HSE06+BSE run on Sc2PbSnO6 in R3 finished: BSE refractive index at 589 nm = 2.375
HSE06+BSE run on LuSbO4 in I41/amd, lattice fixed to that of LuVO4 finished: BSE refractive index at 589 nm = 1.997
HSE06+BSE run on CaAgRhH6 in F-43m, -1.5% strain applied along the [001] axis finished: BSE refractive index at 589 nm = 2.482